When the Al₀.₁₈₇₅Ga₀.₈₁₂₅N/In₀.₁₈₇₅Al₀.₄₃₇₅Ga₀.₃₇₅N interface grown on Al₀.₁₈₇₅Ga₀.₈₁₂₅N(10−10) is calculated with HSE06 with spin–orbit coupling, the E_c(In₀.₁₈₇₅Al₀.₄₃₇₅Ga₀.₃₇₅N) - E_c(Al₀.₁₈₇₅Ga₀.₈₁₂₅N) is -0.251 eV, the computed energy gap of Al₀.₁₈₇₅Ga₀.₈₁₂₅N is 3.62 eV and the computed energy gap of In₀.₁₈₇₅Al₀.₄₃₇₅Ga₀.₃₇₅N is 3.33 eV. When MgSe0.6875Te0.3125/MgS0.375Te0.625 on MgSe0.6875Te0.3125(001) is calculated with HSE06 with spin–orbit coupling, the E_c(MgS₀.₃₇₅Te₀.₆₂₅) - E_c(MgSe₀.₆₈₇₅Te₀.₃₁₂₅) is 0.169 eV, the E_v(MgSe₀.₆₈₇₅Te₀.₃₁₂₅) - E_v(MgS₀.₃₇₅Te₀.₆₂₅) is -0.276 eV, the computed energy gap of MgSe₀.₆₈₇₅Te₀.₃₁₂₅ is 2.861 eV and the computed energy gap of MgS₀.₃₇₅Te₀.₆₂₅ is 2.754 eV. We ran HSE06 with spin–orbit coupling on the Al₀.₀₆₂₅Ga₀.₉₃₇₅Sb/Al₀.₃₇₅Ga₀.₆₂₅Sb interface grown on Al₀.₀₆₂₅Ga₀.₉₃₇₅Sb(001) and found that its E_c(Al₀.₃₇₅Ga₀.₆₂₅Sb) - E_c(Al₀.₀₆₂₅Ga₀.₉₃₇₅Sb) is 0.291 eV, its E_v(Al₀.₀₆₂₅Ga₀.₉₃₇₅Sb) - E_v(Al₀.₃₇₅Ga₀.₆₂₅Sb) is 0.133 eV, its computed energy gap of Al₀.₀₆₂₅Ga₀.₉₃₇₅Sb is 0.637 eV and its computed energy gap of Al₀.₃₇₅Ga₀.₆₂₅Sb is 1.061 eV. We ran HSE06 with spin–orbit coupling on the In₀.₃₇₅Ga₀.₆₂₅As₀.₆₂₅P₀.₃₇₅/GaAs interface grown on GaAs(001) and found that its E_c(GaAs) - E_c(In₀.₃₇₅Ga₀.₆₂₅As₀.₆₂₅P₀.₃₇₅) is 0.114 eV, its E_v(In₀.₃₇₅Ga₀.₆₂₅As₀.₆₂₅P₀.₃₇₅) - E_v(GaAs) is -0.062 eV, its computed energy gap of In₀.₃₇₅Ga₀.₆₂₅As₀.₆₂₅P₀.₃₇₅ is 1.252 eV and its computed energy gap of GaAs is 1.304 eV. We ran HSE06 with spin–orbit coupling on the Si₀.₄₆₈₇₅Ge₀.₅₃₁₂₅/Si₀.₈₇₅Sn₀.₁₂₅ interface grown on Si₀.₂₅Ge₀.₇₅(001) and found that its E_c(Si₀.₈₇₅Sn₀.₁₂₅) - E_c(Si₀.₄₆₈₇₅Ge₀.₅₃₁₂₅) is -0.179 eV, its E_v(Si₀.₄₆₈₇₅Ge₀.₅₃₁₂₅) - E_v(Si₀.₈₇₅Sn₀.₁₂₅) is 0.111 eV, its computed energy gap of Si₀.₄₆₈₇₅Ge₀.₅₃₁₂₅ is 0.836 eV and its computed energy gap of Si₀.₈₇₅Sn₀.₁₂₅ is 0.768 eV. When In0.9375Al0.0625As0.5625P0.4375/In0.9375Al0.0625As0.9375P0.0625 on GaSb(001) is calculated with HSE06 with spin–orbit coupling, the E_c(In₀.₉₃₇₅Al₀.₀₆₂₅As₀.₉₃₇₅P₀.₀₆₂₅) - E_c(In₀.₉₃₇₅Al₀.₀₆₂₅As₀.₅₆₂₅P₀.₄₃₇₅) is -0.166 eV, the E_v(In₀.₉₃₇₅Al₀.₀₆₂₅As₀.₅₆₂₅P₀.₄₃₇₅) - E_v(In₀.₉₃₇₅Al₀.₀₆₂₅As₀.₉₃₇₅P₀.₀₆₂₅) is -0.074 eV, the computed energy gap of In₀.₉₃₇₅Al₀.₀₆₂₅As₀.₅₆₂₅P₀.₄₃₇₅ is 0.643 eV and the computed energy gap of In₀.₉₃₇₅Al₀.₀₆₂₅As₀.₉₃₇₅P₀.₀₆₂₅ is 0.403 eV. We ran HSE06 with spin–orbit coupling on In0.1875Ga0.8125As0.0625Sb0.9375/AlAs0.375Sb0.625 on GaSb(001) and found that its E_c(AlAs₀.₃₇₅Sb₀.₆₂₅) - E_c(In₀.₁₈₇₅Ga₀.₈₁₂₅As₀.₀₆₂₅Sb₀.₉₃₇₅) is 0.356 eV, its E_v(In₀.₁₈₇₅Ga₀.₈₁₂₅As₀.₀₆₂₅Sb₀.₉₃₇₅) - E_v(AlAs₀.₃₇₅Sb₀.₆₂₅) is 0.590 eV, its computed energy gap of In₀.₁₈₇₅Ga₀.₈₁₂₅As₀.₀₆₂₅Sb₀.₉₃₇₅ is 0.380 eV and its computed energy gap of AlAs₀.₃₇₅Sb₀.₆₂₅ is 1.33 eV. When the MgS₀.₄₃₇₅Se₀.₅₆₂₅/Cd₀.₅₆₂₅Mg₀.₄₃₇₅S interface grown on InP(001) is calculated with HSE06 with spin–orbit coupling, the E_c(Cd₀.₅₆₂₅Mg₀.₄₃₇₅S) - E_c(MgS₀.₄₃₇₅Se₀.₅₆₂₅) is -0.806 eV, the E_v(MgS₀.₄₃₇₅Se₀.₅₆₂₅) - E_v(Cd₀.₅₆₂₅Mg₀.₄₃₇₅S) is -0.035 eV, the computed energy gap of MgS₀.₄₃₇₅Se₀.₅₆₂₅ is 3.729 eV and the computed energy gap of Cd₀.₅₆₂₅Mg₀.₄₃₇₅S is 2.887 eV. When the β-AlIn₀.₂₅Ga₀.₇₅O₃/β-Ga₂O₃ interface grown on β-Al₀.₇₅Ga₁.₂₅O₃(010) is calculated with a dielectric-dependent hybrid with spin–orbit coupling, the E_c(β-Ga₂O₃) - E_c(β-AlIn₀.₂₅Ga₀.₇₅O₃) is -0.649 eV, the computed energy gap of β-AlIn₀.₂₅Ga₀.₇₅O₃ is 5.870 eV and the computed energy gap of β-Ga₂O₃ is 5.204 eV. We ran HSE06 with spin–orbit coupling on the Al₀.₆₂₅Ga₀.₃₇₅As₀.₂₅Sb₀.₇₅/In₀.₃₁₂₅Ga₀.₆₈₇₅As₀.₅Sb₀.₅ interface grown on GaSb(001) and found that its E_c(In₀.₃₁₂₅Ga₀.₆₈₇₅As₀.₅Sb₀.₅) - E_c(Al₀.₆₂₅Ga₀.₃₇₅As₀.₂₅Sb₀.₇₅) is -0.856 eV, its E_v(Al₀.₆₂₅Ga₀.₃₇₅As₀.₂₅Sb₀.₇₅) - E_v(In₀.₃₁₂₅Ga₀.₆₈₇₅As₀.₅Sb₀.₅) is -0.152 eV, its computed energy gap of Al₀.₆₂₅Ga₀.₃₇₅As₀.₂₅Sb₀.₇₅ is 1.263 eV and its computed energy gap of In₀.₃₁₂₅Ga₀.₆₈₇₅As₀.₅Sb₀.₅ is 0.254 eV. When the SrZrO₃/Ba₀.₅Sr₀.₅ZrO₃ interface grown on PbZrO₃(001) is calculated with a dielectric-dependent hybrid with spin–orbit coupling (remark: this method failed a lab check: barrier for electrons), the E_c(Ba₀.₅Sr₀.₅ZrO₃) - E_c(SrZrO₃) is -0.335 eV. We ran HSE06 with spin–orbit coupling on the CdSe/CdS₀.₂₅Se₀.₇₅ interface grown on GaSb(001) and found that its E_c(CdS₀.₂₅Se₀.₇₅) - E_c(CdSe) is 0.015 eV, its E_v(CdSe) - E_v(CdS₀.₂₅Se₀.₇₅) is 0.080 eV, its computed energy gap of CdSe is 1.388 eV and its computed energy gap of CdS₀.₂₅Se₀.₇₅ is 1.483 eV. We ran a dielectric-dependent hybrid with spin–orbit coupling on PbHf0.5Ti0.5O3/BaSnO3 on NdScO3(001) (remark: this method failed a lab check: barrier for electrons) and found that its E_c(BaSnO₃) - E_c(PbHf₀.₅Ti₀.₅O₃) is -1.128 eV. When the K₀.₅Na₀.₅TaO₃/K₀.₅Ag₀.₅NbO₃ interface grown on K₀.₅Ag₀.₅NbO₃(001) is calculated with a dielectric-dependent hybrid with spin–orbit coupling (remark: this method failed a lab check: barrier for electrons), the E_c(K₀.₅Ag₀.₅NbO₃) - E_c(K₀.₅Na₀.₅TaO₃) is -0.707 eV. When the InAs₀.₁₈₇₅P₀.₈₁₂₅/In₀.₃₇₅Al₀.₆₂₅As interface grown on InP(001) is calculated with HSE06 with spin–orbit coupling, the E_c(In₀.₃₇₅Al₀.₆₂₅As) - E_c(InAs₀.₁₈₇₅P₀.₈₁₂₅) is 0.495 eV, the E_v(InAs₀.₁₈₇₅P₀.₈₁₂₅) - E_v(In₀.₃₇₅Al₀.₆₂₅As) is -0.051 eV, the computed energy gap of InAs₀.₁₈₇₅P₀.₈₁₂₅ is 1.166 eV and the computed energy gap of In₀.₃₇₅Al₀.₆₂₅As is 1.611 eV. We ran HSE06 with spin–orbit coupling on the Hg₀.₅Mg₀.₅S₀.₅₆₂₅Se₀.₄₃₇₅/Cd₀.₁₈₇₅Mg₀.₈₁₂₅S₀.₇₅Te₀.₂₅ interface grown on InP(001) and found that its E_c(Cd₀.₁₈₇₅Mg₀.₈₁₂₅S₀.₇₅Te₀.₂₅) - E_c(Hg₀.₅Mg₀.₅S₀.₅₆₂₅Se₀.₄₃₇₅) is 1.121 eV, its E_v(Hg₀.₅Mg₀.₅S₀.₅₆₂₅Se₀.₄₃₇₅) - E_v(Cd₀.₁₈₇₅Mg₀.₈₁₂₅S₀.₇₅Te₀.₂₅) is -0.179 eV, its computed energy gap of Hg₀.₅Mg₀.₅S₀.₅₆₂₅Se₀.₄₃₇₅ is 1.735 eV and its computed energy gap of Cd₀.₁₈₇₅Mg₀.₈₁₂₅S₀.₇₅Te₀.₂₅ is 2.677 eV. We ran HSE06 with spin–orbit coupling on the AlAs₀.₄₃₇₅Sb₀.₅₆₂₅/In₀.₅Al₀.₅As₀.₈₇₅Sb₀.₁₂₅ interface grown on InAs₀.₈₇₅Sb₀.₁₂₅(001) and found that its E_c(In₀.₅Al₀.₅As₀.₈₇₅Sb₀.₁₂₅) - E_c(AlAs₀.₄₃₇₅Sb₀.₅₆₂₅) is -0.501 eV, its E_v(AlAs₀.₄₃₇₅Sb₀.₅₆₂₅) - E_v(In₀.₅Al₀.₅As₀.₈₇₅Sb₀.₁₂₅) is 0.050 eV, its computed energy gap of AlAs₀.₄₃₇₅Sb₀.₅₆₂₅ is 1.257 eV and its computed energy gap of In₀.₅Al₀.₅As₀.₈₇₅Sb₀.₁₂₅ is 0.805 eV. When the La₀.₅Y₀.₅Al₀.₂₅Sc₀.₇₅O₃/LaSc₀.₇₅Y₀.₂₅O₃ interface grown on PbSn₀.₅Ti₀.₅O₃(001) is calculated with a dielectric-dependent hybrid with spin–orbit coupling (remark: this method failed a lab check: barrier for electrons), the E_c(LaSc₀.₇₅Y₀.₂₅O₃) - E_c(La₀.₅Y₀.₅Al₀.₂₅Sc₀.₇₅O₃) is 0.009 eV. We ran HSE06 with spin–orbit coupling on Hg0.3125Zn0.125Mg0.5625S/Hg0.0625Zn0.9375Se on GaAs(001) and found that its E_c(Hg₀.₀₆₂₅Zn₀.₉₃₇₅Se) - E_c(Hg₀.₃₁₂₅Zn₀.₁₂₅Mg₀.₅₆₂₅S) is 0.325 eV, its E_v(Hg₀.₃₁₂₅Zn₀.₁₂₅Mg₀.₅₆₂₅S) - E_v(Hg₀.₀₆₂₅Zn₀.₉₃₇₅Se) is -0.789 eV, its computed energy gap of Hg₀.₃₁₂₅Zn₀.₁₂₅Mg₀.₅₆₂₅S is 2.54 eV and its computed energy gap of Hg₀.₀₆₂₅Zn₀.₉₃₇₅Se is 2.07 eV. We ran HSE06 with spin–orbit coupling on the GaN/Al₀.₇₅Ga₀.₂₅N interface grown on GaN(0001) and found that its E_c(Al₀.₇₅Ga₀.₂₅N) - E_c(GaN) is 0.895 eV, its computed energy gap of GaN is 3.22 eV and its computed energy gap of Al₀.₇₅Ga₀.₂₅N is 4.54 eV. When the AlP₀.₄₃₇₅Sb₀.₅₆₂₅/AlAs₀.₄₃₇₅Sb₀.₅₆₂₅ interface grown on InP(110) is calculated with HSE06 with spin–orbit coupling, the E_c(AlAs₀.₄₃₇₅Sb₀.₅₆₂₅) - E_c(AlP₀.₄₃₇₅Sb₀.₅₆₂₅) is 0.099 eV, the E_v(AlP₀.₄₃₇₅Sb₀.₅₆₂₅) - E_v(AlAs₀.₄₃₇₅Sb₀.₅₆₂₅) is -0.120 eV, the computed energy gap of AlP₀.₄₃₇₅Sb₀.₅₆₂₅ is 1.420 eV and the computed energy gap of AlAs₀.₄₃₇₅Sb₀.₅₆₂₅ is 1.399 eV. When In0.625Ga0.375As/In0.4375Al0.3125Ga0.25As0.625Sb0.375 on InP(001) is calculated with HSE06 with spin–orbit coupling, the E_c(In₀.₄₃₇₅Al₀.₃₁₂₅Ga₀.₂₅As₀.₆₂₅Sb₀.₃₇₅) - E_c(In₀.₆₂₅Ga₀.₃₇₅As) is 0.588 eV, the E_v(In₀.₆₂₅Ga₀.₃₇₅As) - E_v(In₀.₄₃₇₅Al₀.₃₁₂₅Ga₀.₂₅As₀.₆₂₅Sb₀.₃₇₅) is -0.244 eV, the computed energy gap of In₀.₆₂₅Ga₀.₃₇₅As is 0.536 eV and the computed energy gap of In₀.₄₃₇₅Al₀.₃₁₂₅Ga₀.₂₅As₀.₆₂₅Sb₀.₃₇₅ is 0.880 eV. When InAs0.4375P0.5625/Hg0.3125Cd0.25Mg0.4375S0.75Se0.25 on InP(110) is calculated with HSE06 with spin–orbit coupling (remark: this method failed a lab check: barrier for electrons), the E_c(Hg₀.₃₁₂₅Cd₀.₂₅Mg₀.₄₃₇₅S₀.₇₅Se₀.₂₅) - E_c(InAs₀.₄₃₇₅P₀.₅₆₂₅) is -0.074 eV. When the Zn₀.₅₆₂₅Cd₀.₄₃₇₅Se/MgSe interface grown on Zn₀.₇₅Cd₀.₂₅Se(001) is calculated with HSE06 with spin–orbit coupling, the E_c(MgSe) - E_c(Zn₀.₅₆₂₅Cd₀.₄₃₇₅Se) is 0.878 eV, the E_v(Zn₀.₅₆₂₅Cd₀.₄₃₇₅Se) - E_v(MgSe) is 0.873 eV, the computed energy gap of Zn₀.₅₆₂₅Cd₀.₄₃₇₅Se is 1.79 eV and the computed energy gap of MgSe is 3.54 eV.